Simulation summary

TiO (titanium(II) oxide) (No. 1) | HSE06 | maximum magnitude of the atomic-sphere moment μ(Ti): 0.71 μB
Ca2FeNbO6 (No. 14) | HSE06 | maximum magnitude of the atomic-sphere moment μ(Fe): 4.06 μB
Cl2CsCuF (No. 69) | HSE06 | maximum magnitude of the atomic-sphere moment μ(Cu): 0.71 μB
AlBa2S5Zr (No. 36) | HSE06 | maximum magnitude of the atomic-sphere moment μ(Zr): 0.17 μB
Mn2O6Pd (No. 12) | HSE06 | maximum magnitude of the atomic-sphere moment μ(Mn): 2.71 μB
InIrO6Pd (No. 163) | HSE06 | maximum magnitude of the atomic-sphere moment μ(Ir): 0.88 μB | maximum magnitude of the atomic-sphere moment μ(O): 0.13 μB
FeO24P6Ti3V2 (No. 146) | HSE06 | maximum magnitude of the atomic-sphere moment μ(Fe): 3.47 μB | maximum magnitude of the atomic-sphere moment μ(V): 2.31 μB
AmCrI6 (No. 12) | HSE06 | maximum magnitude of the atomic-sphere moment μ(Am): 5.97 μB | maximum magnitude of the atomic-sphere moment μ(Cr): 3.23 μB
C12H25Cl3CuN4 (No. 146) | HSE06 | maximum magnitude of the atomic-sphere moment μ(Cu): 0.69 μB
CaO4Ti2 (No. 62) | HSE06 | maximum magnitude of the atomic-sphere moment μ(Ti): 0.67 μB
F6Hg3Mo (No. 12) | HSE06 | maximum magnitude of the atomic-sphere moment μ(Mo): 0.52 μB
Br6MnNa2 (No. 14) | HSE06 | maximum magnitude of the atomic-sphere moment μ(Mn): 3.58 μB
Ba2LuO4 (No. 139) | HSE06 | maximum magnitude of the atomic-sphere moment μ(O): 0.39 μB
CaCrLaMnO6 (No. 7) | HSE06 | maximum magnitude of the atomic-sphere moment μ(Mn): 2.55 μB | maximum magnitude of the atomic-sphere moment μ(Cr): 2.40 μB
CaCs3O8Tc2 (No. 164) | HSE06 | maximum magnitude of the atomic-sphere moment μ(Tc): 0.65 μB
LiYMo3O8 (P3m1) | HSE06 | maximum magnitude of the atomic-sphere moment μ(Mo): 1.02 μB
FeLiO6Y2 (No. 148) | HSE06 | maximum magnitude of the atomic-sphere moment μ(Fe): 2.66 μB
Br2Cl4Tl2U (No. 12) | HSE06 | maximum magnitude of the atomic-sphere moment μ(U): 1.87 μB
KLiCrCl6 (C2) | HSE06 | maximum magnitude of the atomic-sphere moment μ(Cr): 2.08 μB
Cs4PaSe4 (No. 121) | HSE06 | maximum magnitude of the atomic-sphere moment μ(Pa): 0.82 μB
K3MoO6Sc2 (No. 12) | HSE06 | maximum magnitude of the atomic-sphere moment μ(Mo): 1.75 μB
Ag5F12Y2 (No. 12) | HSE06 | maximum magnitude of the atomic-sphere moment μ(Ag): 0.54 μB
AsCsNiO4 (No. 148) | HSE06 | maximum magnitude of the atomic-sphere moment μ(Ni): 1.73 μB
O6PdSr2Y (No. 14) | HSE06 | maximum magnitude of the atomic-sphere moment μ(Pd): 0.37 μB | maximum magnitude of the atomic-sphere moment μ(O): 0.11 μB
WHCl6 (P-1) | HSE06 | maximum magnitude of the atomic-sphere moment μ(W): 0.56 μB
Cr3O13P3Zn (No. 11) | HSE06 | maximum magnitude of the atomic-sphere moment μ(Cr): 2.46 μB
BiCoO6RuSr (No. 7) | HSE06 | maximum magnitude of the atomic-sphere moment μ(Co): 2.61 μB | maximum magnitude of the atomic-sphere moment μ(Ru): 1.54 μB | maximum magnitude of the atomic-sphere moment μ(O): 0.24 μB